Within DFT (r2SCAN), In2Ga3N3Bi2 (space group R3m, rhombohedral) is found to have a density of electronic states g(E) within roughly 0.2 eV on either side of the Fermi level of 0.270 states/eV per atom.
Within r²SCAN+SOC, LuTe (space group P4/nmm) is found to have a density of electronic states g(E) within roughly 0.2 eV on either side of the Fermi level of 0.504 states/eV per atom and a ⟨vF⟩ of 4.874 10⁵ m/s.
Within hybrid DFT (HSE06), ScV3N4 (space group Cmmm) is found to have a density of electronic states g(E) within roughly 0.2 eV on either side of the Fermi level of 0.406 states/eV per atom.
Fe6InSb (space group P4/mmm, tetragonal) (biaxially strained by +3.6% in the (001) plane) was studied in hybrid DFT (HSE06), where its density of electronic states g(E) within roughly 0.2 eV on either side of the Fermi level equals 0.471 states/eV per atom, its spin polarisation near the Fermi level equals -55.03 % and its largest on-site spin moment equals 3.192 Bohr magnetons.